Simulation summary

DFT-r2SCAN gives Y6MoO12 (space group No. 148) (at T = 300 K) a median free path (heat carriers) of 32 nm, a median speed (heat carriers) of 3.4 km/s and a median lifetime (heat carriers) of 7.5 ps.

DFT-r2SCAN predicts that Sr2Rh3Sn (space group No. 166) has a reflectance (450 nm) of 52 %, a reflectance (550 nm) of 59 %, a reflectance (633 nm) of 60 % and a reflectance (650 nm) of 59 %.

r2SCAN+rVV10 predicts that K2Sn2S5 (space group C2/c) has a bulk modulus of 31 GPa.

r2SCANh gives Mg3BN3 (space group P63/mmc) a theoretical band gap of 2.51 eV.